Calculated properties

crystal, symmetry, functional, orientation-averaged linear expansion coefficient α(300 K) [×10⁻⁶ K⁻¹], fully quasi-harmonic thermal expansion coefficient at room temperature [×10⁻⁶ K⁻¹], thermal expansivity due to electrons [×10⁻⁶ K⁻¹], thermodynamic Gruneisen parameter (300 K), rate of pressure rise with temperature at constant volume at room temperature [MPa/K], zero-point volume expansion [% of volume]
chromium monogermanide, P213, r2SCAN, 23.0, 25.0, -0.1, 1.83, 4.9, 0.86